Calculated properties

* Ca2Pt (Pa-3): PBE magnetic moment 0.00 μB per formula unit
* wolframite-type FeWO₄: PBE (remark: in its own antiferromagnetic order) net magnetic moment 0.00 μB per formula unit
* hexagonal Al1 Sb1 Sr1 Te4 (P6₃mc): r2SCAN magnetic moment 0.00 μB per formula unit
* tetragonal Mn1 Ru1 Zn4 (P4/mmm): LDA (remark: another spin order may be lower) magnetic moment 2.49 μB per formula unit